Calculated properties

Compound	Symmetry	Method	Remark	Result
MgIn2N2	R-3m	HSE06 with independent particles	-	independent-particle optical dielectric constant from the HSE06 band structure 7.74; HSE06 absorption coefficient at 248 nm 94.11 per μm
CsLaS2	R-3m	r²SCAN+rVV10	-	ΔE_hull 0.0 meV/atom; cohesion energy 4.98 eV per atom; crystallographic density Dx 4.32 g/cm^3
Mg3Ga2O6	R3m	DFT (r2SCAN)	doubtful	hole conductivity effective mass (directional harmonic mean) 2.624 mₑ
Y4MgFe	C2/m	DFT (r2SCAN)	-	density of electronic states at εF 0.96 per eV per atom